## CePt2GeSi (P4/nmm)
r²SCAN results
convex hull distance ΔE$_{hull}$: 0.0 meV per atom
cohesive energy per atom: 5.87 eV atom⁻¹
D(E$_F$): 0.61 per eV per atom
unrenormalised electronic heat capacity coefficient: 7.20 mJ/(mol K²)
density ρ: 11.36 g/cm3
formation enthalpy with spin-orbit coupling: -1.077 eV atom⁻¹

## Y3Pt7Si4 (C2/m)
r²SCAN results
convex hull distance ΔE$_{hull}$: 14 meV per atom
cohesive energy per atom: 6.23 eV atom⁻¹
D(E$_F$): 0.33 per eV per atom
unrenormalised electronic heat capacity coefficient: 10.8 mJ/(mol K²)
density ρ: 12.17 g/cm3
formation enthalpy with spin-orbit coupling: -1.153 eV atom⁻¹

## titanium aluminum nitride (Ti$_6$Al$_2$N) (I4/mmm, tetragonal)
PBEsol+DMFT at 600 K with a fixed double counting results
proportion of states on the magnetic ions at the poorer edge of the DMFT band gap, defined as 0 if the gap is absent or set by a broad band: 0.00 %
electronic heat capacity coefficient by DMFT: 33.3 mJ/(mol K²)

## β-MoGe2 (I4/mmm)
PBEsol+DMFT results
γ: 1.302 mJ/(mol K²)